Simulation summary

formula; symmetry; system; method; result
CaLa2Cu2O6; I4/mmm; (1 0 1)-oriented surface, terminated by CuO over O; DFT-r2SCAN; moment within spheres of topmost atoms (Cu) 0.49 μB
C15 LuFe2; -; (1 1 0)-oriented surface, terminated by half a layer of Fe over LuFe; DFT-r2SCAN; "moment within spheres of topmost atoms (Fe) 2.79 μB; moment within spheres of topmost atoms (Lu) 0.33 μB"
Sr2Cu3O5; Cmmm; (1 0 0)-oriented surface, terminated by Sr2Cu3O5 over Sr2Cu3O5; DFT-r2SCAN; moment within spheres of topmost atoms (Cu) 0.44 μB
SrCo2Ge2; I4/mmm; (0 0 1)-oriented surface, terminated by half a layer of Sr over Ge; DFT-r2SCAN; moment within spheres of topmost atoms (Co) 1.32 μB
Co5Al6; Immm; (0 1 1)-oriented surface, terminated by Al over Co and Al; DFT-r2SCAN; moment within spheres of topmost atoms (Co) 1.30 μB
Fe2VSn; Fm-3m; (1 1 1)-oriented surface, terminated by half a layer of Sn over Fe; DFT-r2SCAN; moment within spheres of topmost atoms (Fe) 2.95 μB
Ca2ScRuO6; P21/c; (10-1) surface, ending in O over O and O; DFT-r2SCAN; moment within spheres of topmost atoms (Ru) 1.36 μB
trititanium pentaoxide (Ti3O5); C2/m; (0 0 1)-oriented surface, terminated by O over Ti; r2SCAN+U; moment within spheres of topmost atoms (Ti) 0.61 μB
BaFe4O7; P63/m; (10-11)-oriented surface, terminated by O over O and Fe; r2SCAN+U; moment within spheres of topmost atoms (Fe) 3.51 μB
CoNi5; C2/m; (0 0 1)-oriented surface, terminated by half a layer of Ni over Ni, Ni and Co; DFT-r2SCAN; "moment within spheres of topmost atoms (Ni) 0.87 μB; moment within spheres of topmost atoms (Co) 2.03 μB"
stannite-type copper manganese tin sulfide; -; (0 0 1)-oriented surface, terminated by half a layer of Cu over 2 S; DFT-r2SCAN; moment within spheres of topmost atoms (Mn) 4.17 μB
Co3GaGe2; P6/mmm; (0001) surface, ending in half a plane of Ge over Co3Ga; DFT-r2SCAN; moment within spheres of topmost atoms (Co) 1.13 μB